{"formula": "GaRh₂Y₂", "sg": "No. 71", "xc": "DFT (r2SCAN)", "elastic stiffness constant C11 [GPa]": 179, "elastic stiffness constant C12 [GPa]": 97.9, "elastic stiffness constant C13 [GPa]": 95.9, "elastic stiffness constant C22 [GPa]": 196, "elastic stiffness constant C23 [GPa]": 52.0, "elastic stiffness constant C33 [GPa]": 169}